First-principles data

When Ag7Pb [Fm-3m] is calculated with vdW-DF-C09, the unit cell volume is 580.5 Å³ and the number of atoms in the cell is 32.

We ran r2SCAN+rVV10 on La₂NiTe [#166] and found that its unit-cell volume (hexagonal axes) is 353.0 Å³, its number of formula units Z is 3 and its volume per atom is 29.42 Å³.

We ran r2SCAN on rock salt hafnium nitride [#225] and found that its conventional cell volume (Z = 4) is 92.69 Å³.

We ran r2SCAN on NaZr₄Se₅ [#194] and found that its unit cell volume (20 atoms) is 418.8 Å³.

When Sc₂SnTe [#166] is calculated with PBE, the unit cell volume (hexagonal axes) is 309.8 Å³, the number of atoms in the cell is 12 and the volume per atom is 25.82 Å³.

When BaYbSbH [P4/nmm] is calculated with r2SCAN+rVV10, the unit cell volume (Z = 2) is 211.0 Å³.

When aluminum arsenide [#136] is calculated with r2SCAN+rVV10, the conventional cell volume is 190.2 Å³ and the number of formula units Z is 4.

When WFeIr₂ [#123] is calculated with PBEsol, the volume of the unit cell (Z = 1) is 53.61 Å³.